Computed values

[DFT (PBEsol)] GaAlCuTe4 (#16): volume = 28.5 Å³ per atom
[r2SCAN meta-GGA] Bi2K5F12 (#12): electrons per atom (filled shells, F 2p) = 5.7, band centre from the Fermi level (filled shells, F 2p) = -2.75 eV
[r2SCAN meta-GGA] Cu3Pt4 (#146): volume = 13.8 Å³ per atom
[r2SCAN meta-GGA] ScNbC2 (P63/mmc): colour CIELAB (L*) = 74, colour CIELAB (a*) = -4, colour CIELAB (b*) = 7, colour CIELAB (C*) = 7